Calculated properties

1. CsCl-type ruthenium monosilicide: r2SCAN meta-GGA volume of the unit cell (2 atoms) 24.81 Å³